We ran r2SCAN+U on SrLaMnTiO6 (P2/c) and found that its E<sub>f</sub> is -3.23 eV atom⁻¹.

When Pd<sub>3</sub>S<sub>2</sub> (R32) is calculated with MACE-MPA-0 (machine-learned potential), the E<sub>f</sub> is -0.17 eV atom⁻¹.

We ran HSE06 hybrid DFT on GeZr3C3Sn (Pmm2) (remark: doubtful: it includes the strain energy of another functional's geometry) and found that its E<sub>f</sub> is -0.04 eV atom⁻¹.

We ran r2SCAN+D4 on corundum-type Mg<sub>4</sub>Ta<sub>2</sub>O<sub>9</sub> and found that its E<sub>f</sub> is -3.14 eV atom⁻¹.

We ran r2SCAN+rVV10 on Ca2Sb3 (Pnna) and found that its E<sub>f</sub> is -0.88 eV atom⁻¹.

We ran r2SCAN meta-GGA on LaYSc4 (Cmcm) and found that its E<sub>f</sub> is 0.10 eV atom⁻¹.

When EuCu(CO<sub>3</sub>)<sub>2</sub> (C2/c) is calculated with r2SCAN meta-GGA, the E<sub>f</sub> is -1.83 eV atom⁻¹.

When La<sub>4</sub>SbAs<sub>2</sub>Te (P2/m) is calculated with r2SCAN+rVV10, the E<sub>f</sub> is -1.80 eV atom⁻¹.

We ran OFR2 on CuAgHgSiTe<sub>4</sub> (I-4) and found that its E<sub>f</sub> is -0.11 eV atom⁻¹.

When Ti<sub>2</sub>CoIn (P4/mmm) is calculated with r2SCAN meta-GGA, the E<sub>f</sub> is -0.27 eV atom⁻¹.

When Cs<sub>3</sub>LaSm<sub>2</sub>S<sub>6</sub> (C2/m) is calculated with r2SCAN+rVV10, the E<sub>f</sub> is -2.17 eV atom⁻¹.

We ran optB86b-vdW on SnSb<sub>4</sub>Se<sub>4</sub> (P-3m1) and found that its E<sub>f</sub> is -0.24 eV atom⁻¹.